We ran BLYP on Ca$_2$VO$_3$ (space group Immm) (uniaxially strained by +1.6% along [010]) and found that its largest spin moment on one atom is 2.405 μB.